Simulation summary

We ran DFT-PBE on epsilon-iron monosilicide (P213) and found that its unit cell volume (Z = 4) is 87.99 Å³.
When KPtTe2 (C2/m) is calculated with r2SCAN+rVV10, the cell volume V (Z = 4) is 477.3 Å³.